Calculated properties

When La5Ag2Bi in I4/mcm is calculated with r2SCAN, the calculated band gap with spin-orbit coupling is 0.00 eV.
We ran r2SCAN+rVV10 on glassy Si₀.₇₇B₀.₂₃O₁.₃₀₂N₀.₃₈₉ (remark: a learned potential made the glass) and found that its harmonic heat capacity (100 K) is 0.243 J/(g K), its harmonic heat capacity (150 K) is 0.396 J/(g K), its harmonic heat capacity (200 K) is 0.531 J/(g K), its harmonic heat capacity (250 K) is 0.648 J/(g K), its harmonic heat capacity (300 K) is 0.748 J/(g K) and its harmonic heat capacity (400 K) is 0.903 J/(g K).